DFT results

1. Ba6Si2Sb [Immm]: r2SCAN energy above the convex hull 59 meV/atom, E_coh 3.29 eV/atom, DOS at E_F 0.33 per eV per atom, band-structure Sommerfeld coefficient γ_band 6.93 mJ/(mol K²), ρ 4.50 g cm⁻³, formation energy with SOC -0.613 eV/atom
2. Li2CrZrS4 [P2/m]: r2SCAN energy above the convex hull 39 meV/atom, E_coh 4.52 eV/atom, DOS at E_F 0.37 per eV per atom, band-structure Sommerfeld coefficient γ_band 7.04 mJ/(mol K²), ρ 3.43 g cm⁻³
3. fergusonite LuNbO4 [C2/c], temperature: 300: PET-OMat, anharmonic (SCPH), at 300 K, on a structure that the potential relaxed and DFT didn't volume at room temperature from SCPH with a machine-learned potential 12.26 Å^3/atom, vibrational entropy at room temperature from SCPH with a machine-learning potential 124.8 J/(mol K)
4. NiIn with zinc occupying 5 out of 12 nickel sites and aluminum occupying 1 out of 12 indium sites: r2SCAN (remark: it fails the test of stability) excess volume relative to the pure elements -3.95 %, formation enthalpy -0.166 eV/atom, signed distance to the convex hull of competing phases (negative if stable) 0.059 eV/atom
5. Pd4PtBi2 [C2/m]: r2SCAN energy above the convex hull 22 meV/atom, E_coh 4.02 eV/atom, DOS at E_F 0.39 per eV per atom, band-structure Sommerfeld coefficient γ_band 6.51 mJ/(mol K²), ρ 13.57 g cm⁻³, formation energy with SOC -0.143 eV/atom
6. HfNbSn [I4/mmm], (001) surface, 15.2 Å film: PBEsol+DMFT electronic specific-heat coefficient γ 2.529 mJ/(mol K²)
7. RhCo2Pt2Al5 [P4/mmm]: PBEsol+DMFT electronic specific-heat coefficient γ 21.23 mJ/(mol K²)
8. Li3PrBi2 [P-3m1]: r2SCAN (remark: 4f levels left out) energy above the convex hull 0.0 meV/atom, DOS at E_F 0.03 per eV per atom, band-structure Sommerfeld coefficient γ_band 0.36 mJ/(mol K²), ρ 6.68 g cm⁻³, formation energy with SOC -0.825 eV/atom
9. Ca2RhHfO6 [P21/c]: r2SCAN heat capacity at 50 K and constant volume 25 J/(mol K), heat capacity at 100 K and constant volume 83 J/(mol K), heat capacity at 200 K and constant volume 162 J/(mol K), heat capacity at 298 K and constant volume 199 J/(mol K), heat capacity at 600 K and constant volume 234 J/(mol K), heat capacity at 1000 K and constant volume 244 J/(mol K)
10. amorphous Si54Li30Al16 oxide: r²SCAN+rVV10 (remark: a learned potential made the glass) phonon entropy S_ph (T = 300 K) 1.76 k_B per atom, phonon zero-point energy 96.1 meV/atom
11. Ti3CoS6 [R-3]: PBEsol+DMFT electronic specific-heat coefficient γ 46.75 mJ/(mol K²); vs experiment: Co0.3333TiS2 (alloy): Sommerfeld coefficient = 30 mJ/(mol K²)
12. ZrPdGe2 [P4/nmm]: PBEsol+DMFT electronic specific-heat coefficient γ 5.488 mJ/(mol K²)
13. amorphous Fe63Pt15Si12B10: r2SCAN (remark: a learned potential made the glass) phonon entropy S_ph (T = 300 K) 3.45 k_B per atom, phonon zero-point energy 42.1 meV/atom
14. Co4CuAgAl2 [Cmmm], +4.5% biaxial strain in the (001) plane: PBEsol+DMFT electronic specific-heat coefficient γ 148.16 mJ/(mol K²)
15. PdPtAuBi [F-43m]: r2SCAN energy above the convex hull 109 meV/atom, E_coh 3.96 eV/atom, DOS at E_F 0.51 per eV per atom, band-structure Sommerfeld coefficient γ_band 4.80 mJ/(mol K²), ρ 15.97 g cm⁻³, formation energy with SOC 0.001 eV/atom
16. CrMoP2 [P-6m2], 2 + 2 superlattice: PBEsol+DMFT electronic specific-heat coefficient γ 6.096 mJ/(mol K²)
17. Ac4N3 [R-3m]: r²SCAN+rVV10, harmonic upper-to-lower edge frequency ratio of the lowest phonon band gap (r2SCAN, 1 if no gap) 1.41, r2SCAN ZPE 31.6 meV/atom, phonon entropy at 298 K calculated with r2SCAN 253.4 J/(mol K)
18. SrMoSe3 [Pm-3m]: PBEsol+DMFT electronic specific-heat coefficient γ 12.645 mJ/(mol K²)
19. CoPdP [P4/nmm]: r2SCAN S_vib at 50 K 7.5 J/(mol K), S_vib at 100 K 25.2 J/(mol K), S_vib at 200 K 58.2 J/(mol K), S_vib at 298 K 83.1 J/(mol K), S_vib at 600 K 132.0 J/(mol K), S_vib at 1000 K 169.5 J/(mol K)
20. Pd (palladium) [Fm-3m], -0.8% biaxial strain in the (110) plane: PBEsol+DMFT electronic specific-heat coefficient γ 6.592 mJ/(mol K²); vs experiment: unstrained Pd (Fm-3m): Sommerfeld coefficient = 9.57 mJ/(mol K²)
21. Ru3Co3Ni2Al4 [P2/m], (100) surface, 12.1 Å film: PBEsol+DMFT electronic specific-heat coefficient γ 56.84 mJ/(mol K²)
22. HfCoPdAl [F-43m]: r2SCAN energy above the convex hull 33 meV/atom, E_coh 5.36 eV/atom, DOS at E_F 0.35 per eV per atom, band-structure Sommerfeld coefficient γ_band 3.28 mJ/(mol K²), ρ 10.11 g cm⁻³, formation energy with SOC -0.663 eV/atom
23. Ag3Sn2GeTe6 [C2/m]: r²SCAN+rVV10 energy above the convex hull 8 meV/atom, E_coh 3.11 eV/atom, DOS at E_F 0.24 per eV per atom, band-structure Sommerfeld coefficient γ_band 7.0 mJ/(mol K²), ρ 7.32 g cm⁻³, formation energy with SOC -0.145 eV/atom
24. Sr2Pt3AgGe4 [P-4m2]: r2SCAN energy above the convex hull 22 meV/atom, E_coh 4.63 eV/atom, DOS at E_F 0.42 per eV per atom, band-structure Sommerfeld coefficient γ_band 9.9 mJ/(mol K²), ρ 9.59 g cm⁻³, formation energy with SOC -0.712 eV/atom